Calculated properties

Within DFT (r2SCAN), SrLaCu2Si2 (space group No. 164) is found to have a Sr 4d partial density of states at the Fermi level per eV per Sr atom of 0.15, a La 5d partial density of states at the Fermi level per eV per La atom of 0.28, a La 4f partial density of states at the Fermi level per eV per La atom of 0.057, a Cu 3d partial density of states at the Fermi level per eV per Cu atom of 0.11 and a Si 3p partial density of states at the Fermi level per eV per Si atom of 0.46.
Zr2Ta3Rh (space group No. 194) was studied in DFT (r2SCAN), where its Zr 4d partial density of states at the Fermi level per eV per Zr atom equals 0.51, its Ta 5d partial density of states at the Fermi level per eV per Ta atom equals 0.55 and its Rh 4d partial density of states at the Fermi level per eV per Rh atom equals 0.38.
Ca3Rh2Bi4 (space group No. 12) was studied in r2SCAN+rVV10, where its Ca 3d partial density of states at the Fermi level per eV per Ca atom equals 0.21, its Rh 4d partial density of states at the Fermi level per eV per Rh atom equals 0.64, its Bi 6s partial density of states at the Fermi level per eV per Bi atom equals 0.033 and its Bi 6p partial density of states at the Fermi level per eV per Bi atom equals 0.38.
Within DFT (r2SCAN), SrPtGaAl2 (space group I4mm) is found to have a Sr 4d partial density of states at the Fermi level per eV per Sr atom of 0.36, a Pt 5d partial density of states at the Fermi level per eV per Pt atom of 0.21, a Ga 4s partial density of states at the Fermi level per eV per Ga atom of 0.030, a Ga 4p partial density of states at the Fermi level per eV per Ga atom of 0.39 and an Al 3p partial density of states at the Fermi level per eV per Al atom of 0.30.
CaNbIr (space group P4/nmm) was studied in DFT (r2SCAN), where its Ca 3d partial density of states at the Fermi level per eV per Ca atom equals 0.40, its Nb 4d partial density of states at the Fermi level per eV per Nb atom equals 0.85 and its Ir 5d partial density of states at the Fermi level per eV per Ir atom equals 0.26.
Cr2Pt9In (space group No. 123) was studied in DFT (r2SCAN), where its Cr 3d partial density of states at the Fermi level per eV per Cr atom equals 1.12, its Pt 5d partial density of states at the Fermi level per eV per Pt atom equals 0.91, its In 5s partial density of states at the Fermi level per eV per In atom equals 0.042 and its In 5p partial density of states at the Fermi level per eV per In atom equals 0.092.
Eu2Re2O7 (space group Ima2) was studied in DFT (r2SCAN), where its Eu 5d partial density of states at the Fermi level per eV per Eu atom equals 0.041, its Eu 4f partial density of states at the Fermi level per eV per Eu atom equals 3.44, its Re 5d partial density of states at the Fermi level per eV per Re atom equals 0.29 and its O 2p partial density of states at the Fermi level per eV per O atom equals 0.083.
Within DFT (r2SCAN), Pd7Cu2Zn2 (space group No. 12) is found to have a Pd 4d partial density of states at the Fermi level per eV per Pd atom of 0.42, a Cu 3d partial density of states at the Fermi level per eV per Cu atom of 0.13 and a Zn 3d partial density of states at the Fermi level per eV per Zn atom of 0.006.
NiAuGa (space group No. 12) was studied in DFT (r2SCAN), where its Ni 3d partial density of states at the Fermi level per eV per Ni atom equals 0.43, its Au 5d partial density of states at the Fermi level per eV per Au atom equals 0.083, its Ga 4s partial density of states at the Fermi level per eV per Ga atom equals 0.086 and its Ga 4p partial density of states at the Fermi level per eV per Ga atom equals 0.26.
ScTiP2 (space group R-3m) was studied in DFT (r2SCAN), where its Sc 3d partial density of states at the Fermi level per eV per Sc atom equals 0.38, its Ti 3d partial density of states at the Fermi level per eV per Ti atom equals 1.42 and its P 3p partial density of states at the Fermi level per eV per P atom equals 0.12.
Within DFT (r2SCAN), ZrIr4Ga3 (space group No. 123) is found to have a Zr 4d partial density of states at the Fermi level per eV per Zr atom of 0.31, an Ir 5d partial density of states at the Fermi level per eV per Ir atom of 0.30, a Ga 4s partial density of states at the Fermi level per eV per Ga atom of 0.046 and a Ga 4p partial density of states at the Fermi level per eV per Ga atom of 0.14.
Sr4ZnSi3 (space group No. 25) was studied in DFT (r2SCAN), where its Sr 4d partial density of states at the Fermi level per eV per Sr atom equals 0.35, its Zn 3d partial density of states at the Fermi level per eV per Zn atom equals 0.006 and its Si 3p partial density of states at the Fermi level per eV per Si atom equals 0.21.